DFT results

1. GeHf2N4 in Pm: PBEsol unit cell volume (Z = 2) 205.4 Å³